DFT results

At the MACE-MPA-0+D3(BJ) (machine-learned potential) level, Th2SnPbS6 (Pm) (1 + 1 superlattice) shows a Debye temperature from elastic constants of 238.8 K.

At the r²SCAN+U level, the (100) surface of MgMo2O5 (Cmcm) (ending in half a plane of MgMo2O5 over MgMo2O5, from the bulk band edges) shows a surface electron affinity of 2.95 eV.